- Cd3Te2S (P3m1), valence-band holes: r²SCAN + spin-orbit coupling (remark: The undoped crystal's own electrons and holes change the coefficient by 10 μV/K or more up to 10¹⁸ per cm³ at 600 K and up to 10¹⁹ at 900 K, and the second set's often at heavier doping and lower temperature too. Those values, of which some even have their sign reversed, hang on the gap, and on giving electrons and holes the same relaxation time. r2SCAN usually makes a gap too narrow. HSE06 gives these bands a gap of 0.70 eV) thermoelectric power at 600 K and a carrier density of 1e+18 cm⁻³ 248 μV/K, thermoelectric power at 600 K and a carrier density of 1e+19 cm⁻³ 286 μV/K, thermoelectric power at 600 K and a carrier density of 1e+20 cm⁻³ 116 μV/K, thermoelectric power at 600 K and a carrier density of 1e+21 cm⁻³ 64 μV/K
- Sr3Ga2P4 (C2/c): DFT (r2SCAN) shortest Ga–P bond length 2.38 Å, shortest Sr–P bond length 3.00 Å
- Ca4SrO5 (I4/m): rigid-ion Morse (force field) lowest ω_opt(Γ) (< 0 if imaginary) 146.9 cm⁻¹
- Y3WO6(BO3) (P63): DFT (r2SCAN) powder SHG coefficient 0.49 pm/V, max. d_SHG (all polarizations parallel) 1.18 pm/V, Miller's ratio 0.017 pm/V
- PtTe2F (C2/m), calculated at 300 K: r²SCAN+rVV10 intragranular κ_lat along the a axis (grain size 100 nm) 0.91 W m⁻¹ K⁻¹, lattice thermal conductivity along the b axis within a single 100 nm grain 7.4 W m⁻¹ K⁻¹, grain-interior phonon thermal conductivity parallel to c at 100 nm grain size 2.0 W m⁻¹ K⁻¹
- Pd4Cu5Ge (P-1): DFT (r2SCAN) (remark: metallic, and in good metals electrons carry most of the heat) bulk/shear modulus ratio 3.12, longitudinal sound velocity 4.85 km/s, transverse sound velocity 2.30 km/s, mean acoustic wave velocity 2.58 km/s, θD 326 K, minimal lattice thermal conductivity (k_min) 0.94 W m⁻¹ K⁻¹
- ZnInGaO4 (R3m), Bi_Ga: r²SCAN with HSE06 band edges (remark: further charges may be stable) ε(1+/0) − Ev 1.52 eV, Ec − ε(1+/0) 1.49 eV
- Ba4CaTiNb2O12 (P63mc): r²SCAN with the gap of HSE06, with independent particles thin-film extinction coefficient (k) at λ = 193 nm 0.90, film n at 193 nm 2.44
- YScIn2N4 (P4mm): DFT (r2SCAN) reciprocal of the direction-averaged inverse hole effective mass 0.748 m_0
- NiPd5Ga2 (Pbam): DFT (r2SCAN) enthalpy of formation -0.4 eV per atom
- half-Heusler LiAlSi(110) on top of trigonal CuScS2(11-20): r²SCAN+rVV10 with HSE06 band edges VBO (LiAlSi − CuScS2) 0.853 eV, CBO (LiAlSi − CuScS2) -0.532 eV
- RbAg3Mg4Sb4 (I4mm): DFT (PBEsol) V/N 30 Å³ per atom
- V4O7F5 (P1): r²SCAN+U max. atomic-sphere spin moment ms 0.65 μ_B
- LaPt2Sn (P63/mmc), Mössbauer signal from 119Sn nuclei: DFT (r2SCAN) Sn Mössbauer shift δ (w.r.t. CaSnO3 or SnO2) 1.55 mm/s, quadrupolar splitting for Sn -0.90 mm/s, Vzz(Sn) 10.9 ×10²¹ V/m², quadrupole asymmetry parameter for tin 0.00
- LuNiAs (F-43m): DFT (r2SCAN) V/N 18 Å³ per atom
- trigonal magnesium chloride (0001)/B3 aluminum antimonide (110) interface: r²SCAN+rVV10 interface separation energy 0.136 J/m2, shortest nearest-neighbor distance across the interface 3.67 Å, interfacial dipole shift -0.0461 eV
- Ag3InBr2Cl6 (C2/m): hybrid DFT (HSE06) maximum absolute local magnetic moment on Ag (atomic-sphere integration) 0.32 μ_B, maximum absolute local magnetic moment on Br (atomic-sphere integration) 0.25 μ_B
- Ta3Nb2In (C2/m): DFT (r2SCAN) shortest Ta–Nb bond length 2.71 Å, minimum Nb–Nb interatomic distance 2.72 Å, shortest Nb–In bond length 2.89 Å
- Al7C3N3 (P63mc), (10-11) surface, ending in Al over N: DFT (r2SCAN) work function 3.8 eV
- LiAu6In (P-6m2): DFT (r2SCAN) resistivity–mean free path product along the worst axis 13.0 ×10⁻¹⁶ Ω m²
- Cu8ZnIn3 (R3m): DFT (r2SCAN) perceptual lightness L* 86, a* coordinate in CIELAB color space 2, colour coordinate b* 0.00, C* (CIELAB color) 2
- Ba5Ir2O9 (P321): DFT (r2SCAN) K0 85 GPa
- CoHfS3 (R-3): r²SCAN+rVV10 density ρ 5.88 g/cm³, energy above the convex hull of competing phases 105 meV/atom, cohesion energy 5.36 eV per atom
- CsReCl6 (R-3), (11-20)-oriented surface, d_slab = 9.3 Å: DFT-LDA density of electronic states g(E) within roughly 0.2 eV on either side of the Fermi level 0.733 states/eV per atom, degree of spin polarisation around EF 99.68 %, maximum site-projected spin moment 1.326 μ_B
- Na2TlAgBr6 (R3): r²SCAN+rVV10 shortest Tl–Br bond length 2.76 Å, shortest Ag–Br bond length 2.77 Å, shortest Na–Br bond length 2.89 Å
- KTl2AlF6 (Fm-3m): DFT (r2SCAN) per-atom electron population of the occupied Al(3p) states 0.5, occupied Al 3p band centre relative to the VBM -3.55 eV, per-atom electron population of the occupied F(2p) states 5.7, occupied F 2p band centre relative to the VBM -2.13 eV
- CoTe (C2/m): DFT (r2SCAN) density ρ 6.67 g/cm³, energy above the convex hull of competing phases 119 meV/atom, cohesion energy 3.50 eV per atom, electronic density of states at the Fermi level N(EF) 0.65 per eV per atom [experimental value: CoTe (B8, P63/mmc): density 8.77 g/cm³]
- amorphous Ti29Te71 oxide: r²SCAN+rVV10 (remark: a learned potential made the glass) cv (harmonic, 500 K) 0.492 J g⁻¹ K⁻¹, cv (harmonic, 600 K) 0.507 J g⁻¹ K⁻¹
- Co3(AsO4)2 (P21/c): r²SCAN+U V/N 12 Å³ per atom
- Bi3FeO6 (Cmc21): r²SCAN+U per-atom electron population of the occupied O(2p) states 5.0, occupied O 2p band centre relative to the VBM -2.70 eV
- Mg2Ga2S5 (P-3m1), calculated at 600 K: r²SCAN+rVV10 phonon thermal conductivity (κph) 4.6 W m⁻¹ K⁻¹, lattice thermal conductivity without isotope scattering 4.6 W m⁻¹ K⁻¹, κ_lat (grain size 100 nm) 3.6 W m⁻¹ K⁻¹, thermal diffusivity due to phonons 2.3 mm²/s, volumetric specific heat at constant volume 2.01 MJ/(m³ K), heat-capacity-weighted anharmonic phonon linewidth as a percentage of frequency 3.2
- Ca5As4 (Cmce), calculated at 300 K: r²SCAN+rVV10 50% thermal conductivity accumulation frequency at 100 nm grain size 59 cm⁻¹, 90% thermal conductivity accumulation frequency at 100 nm grain size 155 cm⁻¹